Computed values

formula	space group	method	remark	result
In2Ga5P3As4	R3m	LDA	doubtful: the gap is so narrow that the bands may be inverted	hole eff. mass (directional harmonic avg.) 0.063 m0
Be3 S3 Se1 Zn1	P3m1, #156	GGA-PBEsol	-	hole eff. mass (directional harmonic avg.) 0.524 m0; arithmetic mean of the Voigt and Reuss shear moduli 50.84 GPa; E_Hill 127.5 GPa; C11 155.0 GPa; C12 54.04 GPa
orthorhombic BaTiO3	-	vdW-DF-C09	-	hole eff. mass (directional harmonic avg.) 1.138 m0
Ba1 O3 P1	Fm-3m, #225	SCAN	-	hole eff. mass (directional harmonic avg.) 0.782 m0